Calculated properties

compound & space group & measured & functional & remark & isotropic aggregate VP [km s⁻¹] & vt (polycrystal) [km s⁻¹] & Debye characteristic temperature from elastic data [K] \\
\hline
ZrP & Fm-3m & - & PET-OMAD-S (machine-learned potential) & - & 6.197 & 3.234 & 411.6 \\
ordered MnSe0.5Te0.5 & P3m1, No. 156 & - & DFT (LDA) & not the ground state & 3.586 & 1.572 & 176.7 \\
TaIrCo4 & F-43m & - & DFT-PBEsol & - & 5.327 & 2.817 & 411.1 \\
FeNi3 & I4/mmm, No. 139 & FeNi3 (phase not stated): Debye temperature = 400 K (calorimetric, approximate value, specific heat) & DFT-r2SCAN & - & 6.193 & 3.330 & 500.2 \\
Sc6Ir3NiPd2 & Cmmm, No. 65 & - & DFT-PBEsol & - & 4.894 & 2.469 & 323.9 \\